DFT results

Crystal; Symmetry; Functional; Entropy at 298.15 K [J/(mol K)]; experiment
Al₂Cu; P3̄m1; DFT (PBEsol); 87.06; -
potassium tetrabromoplatinate(II) (K2PtBr4); P4/mmm; DFT (PBEsol); 328.09; -
gamma-molybdenum monocarbide (MoC); P6̄m2; DFT (PBEsol); 26.30; MoC (phase not stated): standard entropy 36.7 J/(mol K) (298.15 K)
CaGaSnH; P3m1; DFT (PBEsol); 121.80; -
ordered Hg₀.₅Zn₀.₅Te; P3m1; DFT (PBEsol); 95.24; -
B3N2As; I-4m2; DFT (PBEsol); 49.140; -
Al₂PN; R3m; PET-OMAD-S (machine-learned potential); 66.88; -
TiNbN₂; P6̄m2; DFT (PBEsol); 58.36; -
AlB2-type yttrium diboride (YB2); -; DFT (PBEsol); 46.17; -
D022 niobium trialuminide (NbAl3); -; PET-OMAD-S (machine-learned potential); 95.28; -
wurtzite GaP; P63mc; PET-OMAD-S (machine-learned potential); 54.70; GaP (F-43m): standard entropy 52.33 J/(mol K) (298 K)
InAl₂N₃; P3m1; DFT (PBEsol); 88.44; -